First-principles data

PbMo3Se3 (space group P63/m, hexagonal) / r2SCAN / density ρ: 8.13 g/cc / formation energy ΔE_cp relative to the most competing phases: 93 meV atom⁻¹ / cohesive energy E_c: 4.32 eV atom⁻¹
RbHgS (space group I4/mmm, tetragonal) / r2SCAN / density ρ: 4.21 g/cc / formation energy ΔE_cp relative to the most competing phases: 55 meV atom⁻¹
FeO2 (space group P21/c) / r2SCAN+U / density ρ: 4.46 g/cc / formation energy ΔE_cp relative to the most competing phases: 209 meV atom⁻¹
andreyivanovite (CrFeP) (space group Pnma, orthorhombic), no spin / r2SCAN / density ρ: 7.17 g/cc / cohesive energy E_c: 4.12 eV atom⁻¹ / DOS(E_F): 1.26 per eV per atom